{"compound": "CrB-type YGe", "method": "SevenNet-l3i5 (machine-learned potential)", "lowest zone-center optical phonon frequency (negative if imaginary) [1/cm]": 63.87}
{"compound": "Cd2Mg2S3Se", "space_group": "P3m1", "method": "PBEsol", "lowest zone-center optical phonon frequency (negative if imaginary) [1/cm]": 31.60, "mean high-frequency relative permittivity": 5.331, "average lattice thermal conductivity at 300 K [W m⁻¹ K⁻¹]": 8.089, "basal-plane (⊥ c) lattice thermal conductivity at T = 300 K [W m⁻¹ K⁻¹]": 9.635, "κL along the c axis at 300 K [W m⁻¹ K⁻¹]": 4.997, "direction-averaged lattice contribution to the thermal conductivity at 300 K with every element isotopically pure [W m⁻¹ K⁻¹]": 8.365}
{"compound": "Ni4Sr3BaSi4", "space_group": "I4mm", "system": "pressurized to 4 GPa", "method": "r2SCAN", "lowest zone-center optical phonon frequency (negative if imaginary) [1/cm]": 86.48}
{"compound": "SnAuCd", "space_group": "F-43m", "system": "fixed AgAuSn cell", "method": "SevenNet-0 (machine-learned potential)", "lowest zone-center optical phonon frequency (negative if imaginary) [1/cm]": 100.0}
{"compound": "PdFeRe", "space_group": "P3m1", "system": "fixed ReFeNi cell", "method": "r2SCAN", "lowest zone-center optical phonon frequency (negative if imaginary) [1/cm]": 86.87}
{"compound": "InMg3Ba2", "space_group": "R-3m", "method": "SevenNet-0 (machine-learned potential)", "lowest zone-center optical phonon frequency (negative if imaginary) [1/cm]": 30.30}
{"compound": "Zn2Si", "space_group": "Fm-3m", "system": "-2% biaxial strain in the (001) plane", "method": "r2SCAN", "lowest zone-center optical phonon frequency (negative if imaginary) [1/cm]": 129.4}
{"compound": "YbOCl", "space_group": "R-3m", "system": "pressurized to 6 GPa", "method": "r²SCAN+D3(BJ)", "lowest zone-center optical phonon frequency (negative if imaginary) [1/cm]": 84.53}
{"compound": "TiCsO6I", "space_group": "P312", "system": "-1% equibiaxial strain in (0001)", "method": "PBEsol", "lowest zone-center optical phonon frequency (negative if imaginary) [1/cm]": 54.63, "mean high-frequency relative permittivity": 3.626, "orientationally averaged refractive index in the long-wavelength limit": 1.904, "Δn (ne − no)": -0.381}
{"compound": "Sr2NCl", "space_group": "P63/mmc", "method": "r2SCAN", "lowest zone-center optical phonon frequency (negative if imaginary) [1/cm]": 43.10, "average lattice thermal conductivity at 300 K [W m⁻¹ K⁻¹]": 4.242, "basal-plane (⊥ c) lattice thermal conductivity at T = 300 K [W m⁻¹ K⁻¹]": 5.297, "κL along the c axis at 300 K [W m⁻¹ K⁻¹]": 2.134, "direction-averaged lattice contribution to the thermal conductivity at 300 K with every element isotopically pure [W m⁻¹ K⁻¹]": 4.327}
{"compound": "AlZnNiZr", "space_group": "P-6m2", "method": "SevenNet-0 (machine-learned potential)", "lowest zone-center optical phonon frequency (negative if imaginary) [1/cm]": 90.05}
{"compound": "LiAuCa", "space_group": "Imm2", "system": "pressurized to 1.5 GPa", "method": "r2SCAN", "lowest zone-center optical phonon frequency (negative if imaginary) [1/cm]": 54.56}
{"compound": "L12 FeNi3", "system": "-1.2% equibiaxial strain in (001)", "method": "PBEsol", "lowest zone-center optical phonon frequency (negative if imaginary) [1/cm]": 206.2}
{"compound": "ZnCaSi2N4", "space_group": "I-4", "method": "PBEsol", "lowest zone-center optical phonon frequency (negative if imaginary) [1/cm]": 171.9, "mean high-frequency relative permittivity": 5.404, "orientationally averaged refractive index in the long-wavelength limit": 2.325, "Δn (ne − no)": -0.051}
{"compound": "Nb3TaAsP3", "space_group": "Pmm2", "method": "PBEsol", "lowest zone-center optical phonon frequency (negative if imaginary) [1/cm]": 85.08}
{"compound": "InAuMg", "space_group": "F-43m", "method": "SOGGA", "lowest zone-center optical phonon frequency (negative if imaginary) [1/cm]": 131.0}
{"compound": "Al2AgLiSe4", "space_group": "I-4", "method": "LDA", "lowest zone-center optical phonon frequency (negative if imaginary) [1/cm]": 43.32}
{"compound": "RhTiP", "space_group": "F-43m", "method": "vdW-DF", "lowest zone-center optical phonon frequency (negative if imaginary) [1/cm]": 248.1}
{"compound": "NiSiP", "space_group": "F-43m", "method": "LDA", "lowest zone-center optical phonon frequency (negative if imaginary) [1/cm]": 228.0}
{"compound": "orthorhombic CuSrO2", "system": "pressurized to 5 GPa", "method": "r2SCAN", "lowest zone-center optical phonon frequency (negative if imaginary) [1/cm]": 75.93}
{"compound": "HfAgCsF6", "space_group": "P312", "system": "shear strain of +4.5% between the [1-100] and [11-20] directions", "method": "r2SCAN", "lowest zone-center optical phonon frequency (negative if imaginary) [1/cm]": 20.33}
{"compound": "GaBP2", "space_group": "R3m", "method": "PET-OMAD-S+D3(BJ) (machine-learned potential)", "lowest zone-center optical phonon frequency (negative if imaginary) [1/cm]": 110.5, "average lattice thermal conductivity at 300 K [W m⁻¹ K⁻¹]": 59.74, "basal-plane (⊥ c) lattice thermal conductivity at T = 300 K [W m⁻¹ K⁻¹]": 62.78, "κL along the c axis at 300 K [W m⁻¹ K⁻¹]": 53.67, "direction-averaged lattice contribution to the thermal conductivity at 300 K with every element isotopically pure [W m⁻¹ K⁻¹]": 64.26}
{"compound": "gamma-InSe", "space_group": "R3m", "system": "shear strain of +1.12% between the [1-100] and [11-20] directions", "method": "HSE06+D3", "lowest zone-center optical phonon frequency (negative if imaginary) [1/cm]": 39.58}
{"compound": "In4Sb3Bi", "space_group": "P-43m", "method": "MACE-MPA-0 (machine-learned potential)", "lowest zone-center optical phonon frequency (negative if imaginary) [1/cm]": 37.36}